First-principles data

At the r²SCAN level, Y$_{2}$Ag$_{2}$In$_{3}$ [No. 12] shows an elastic stiffness constant C$_{44}$ of 52.3 GPa, an elastic stiffness constant C$_{55}$ of 37.4 GPa, an elastic stiffness constant C$_{66}$ of 38.6 GPa, an elastic stiffness constant C$_{15}$ of 2.9 GPa, an elastic stiffness constant C$_{25}$ of -0.9 GPa and an elastic stiffness constant C$_{35}$ of 3.4 GPa.
At the r2SCAN+rVV10 level, AlGeTe [No. 166] (at 600 K) shows a median heat-carrier speed in the least thermally conductive direction of 0.87 km s⁻¹ and a median relaxation time of heat-carrying phonons along the lowest-κ direction of 41 ps.
At the MS-B86bl level, neutral N$_{i}$ in Ag$_{2}$Al$_{5}$ [No. 139] (35-atom cell) shows a DOS within ~0.4 eV of E$_{F}$ of 0.340 states/eV per atom.
According to r2SCAN+rVV10, C$_{17}$H$_{19}$NO$_{3}$ [No. 4] has a N-site V$_{zz}$ of -3.41 ×10²¹ V/m², a η$_{Q}$(N) of 0.85, an unsigned quadrupole coupling constant (QCC) of N of 1.68 MHz and a highest NQR transition frequency for N of 1.62 MHz.
According to r²SCAN, Ca$_{3}$CuRhO$_{6}$ [No. 15] has an on-site magnetic moment m_Cu of 0.58 μB and an on-site magnetic moment m_Rh of -0.47 μB.
At the r²SCAN level, Hf2AlN MAX phase [P63/mmc] shows an elastic stiffness constant C$_{11}$ of 322 GPa, an elastic stiffness constant C$_{12}$ of 80.5 GPa, an elastic stiffness constant C$_{13}$ of 101 GPa, an elastic stiffness constant C$_{33}$ of 288 GPa and an elastic stiffness constant C$_{44}$ of 134 GPa.
According to vdW-DF2, Sc$_{4}$SbAsS$_{2}$ [No. 166] (1 + 1 superlattice) has a calculated energy band gap of 0.00 eV.
At the r²SCAN level, Na$_{2}$PbRhF$_{8}$ [No. 10] shows a calculated energy band gap of 0.21 eV.